Calculated properties

| formula | space group | theory | remark | result |
|---|---|---|---|---|
| TiNbW2C3 | Cm, monoclinic | mBEEF | - | volume of the conventional unit cell (Z = 2) 159.3 Å³ |
| BiAlO3 | Cm, monoclinic | DFT-r2SCAN | - | unit-cell volume 119.1 Å³; number of formula units Z 2 |
| FePdNi | Imm2, orthorhombic | DFT-PBEsol | - | unit cell volume 73.39 Å³; number of atoms in the cell 6 |
| ordered Cd1.5Zn0.5In | P4/mmm, tetragonal | DFT-PBEsol | - | unit cell volume (6 atoms) 128.0 Å³ |
| 2H-GaS | - | PBE+D3(BJ) | - | volume of the unit cell 174.1 Å³; number of formula units Z 4 |
| FeRu3Al12 | Amm2, orthorhombic | DFT-PBEsol | - | unit cell volume 533.5 Å³; number of formula units Z 2 |
| CaZn2BiSb | Pmmm | PET-OMAD-S (machine-learned potential) | - | unit cell volume 140.8 Å³; number of atoms in the cell 5; volume per atom 28.16 Å³ |
| SiAsS | P-1, triclinic | HSE06+D3 | - | unit-cell volume 143.5 Å³; number of atoms in the cell 6 |
| YPbGe | Pm, monoclinic | DFT-HSE06 | - | volume of the conventional unit cell (6 atoms) 149.0 Å³ |
| Cs3Sn2PbI9 | P-3m1, trigonal | SevenNet-0 (machine-learned potential) | - | unit cell volume 757.4 Å³; number of formula units Z 1 |
| wurtz-kesterite Cu2ZnSnS4 | - | r2SCAN+rVV10 | - | volume of the conventional unit cell (16 atoms) 313.3 Å³ |
| cubic double perovskite Ba2ScTaO6 | - | MACE-MPA-0 (machine-learned potential) | - | volume of the conventional unit cell (40 atoms) 575.0 Å³; volume per atom 14.37 Å³ |
| PtIrNi2Al4 | Pmm2, orthorhombic | DFT-r2SCAN | - | unit-cell volume (8 atoms) 103.1 Å³ |
| MgCdPd4Ga2 | P4/mmm | r2SCAN+rVV10 | - | cell volume V 120.9 Å³; number of atoms in the cell 8 |
| LaCo4B4 | P42/n, tetragonal | MACE-MPA-0 (machine-learned potential) | - | unit cell volume (Z = 2) 191.4 Å³ |
| BaSrCu3O5 | Amm2, orthorhombic | DFT-HSE06 | - | volume of the conventional unit cell 282.6 Å³; number of formula units Z 2 |
| Cd15ReO8Te8 | C2, monoclinic | DFT-r2SCAN | - | unit cell volume 1524 Å³; number of atoms in the cell 64 |
| HfMn6Ga6 | Imm2, orthorhombic | DFT-r2SCAN | - | cell volume V 389.5 Å³; number of atoms in the cell 26; volume per atom 14.98 Å³ |
| GaInN2 | P3m1, trigonal | PBE+D3(BJ) | - | unit cell volume 54.43 Å³; number of formula units Z 1; volume per atom 13.61 Å³ |
| MnTi2O4 | Fd-3m | DFT-PBEsol | - | volume of the unit cell (Z = 8) 606.2 Å³ |
| TaGeSi | P3212, trigonal | DFT-r2SCAN | - | unit cell volume (Z = 3) 136.9 Å³; volume per atom 15.21 Å³ |
| Sr3SeTe2 | Immm | DFT-r2SCAN | - | unit cell volume 424.7 Å³; number of atoms in the cell 12 |
| fluorite MgF2 | - | DFT-PBE | - | unit cell volume 124.2 Å³; number of atoms in the cell 12 |
| ZrWCr | Imma, orthorhombic | DFT-r2SCAN | - | unit cell volume (Z = 4) 205.6 Å³ |
| GeClI | Pnma, orthorhombic | r2SCAN+rVV10 | - | unit cell volume 362.8 Å³; number of atoms in the cell 12; volume per atom 30.23 Å³ |
| rutile-type SiO2 | - | PET-OMat-S (machine-learned potential) | - | unit cell volume (Z = 2) 48.30 Å³ |
| Ca5Au2 | C2/c, monoclinic | r2SCAN+rVV10 | - | volume of the conventional unit cell (28 atoms) 873.3 Å³ |
| LaP5 | P21/m, monoclinic | DFT-r2SCAN | - | cell volume 265.7 Å³; number of atoms in the cell 12 |
| In2AlGaMg2O8 | Pm, monoclinic | DFT-PBE | - | unit cell volume 165.1 Å³; number of formula units Z 1; volume per atom 11.79 Å³ |
| RbKSe | F-43m, cubic | DFT-PBEsol | - | unit cell volume 474.6 Å³; number of formula units Z 4 |
| CsRbF4 | Cmmm | PET-MAD-S 1.6 (machine-learned potential) | - | unit cell volume (12 atoms) 246.4 Å³ |
| LiNCO | Cmcm | MACE-MPA-0+D3(BJ) (machine-learned potential) | doubtful: it relaxed to a cell whose proportions differ from the given one's by over 8% | conventional cell volume (16 atoms) 190.9 Å³ |